Calculated properties

Compound & Symmetry & Functional & r2SCAN λ⟨ω²⟩ with spin-orbit correction where applied [meV²] & ω$_{ln}$ [meV] \\
\hline
intermetallic ZrTi$_2$Ni & Cmcm & r2SCAN & 134 & 16.5 \\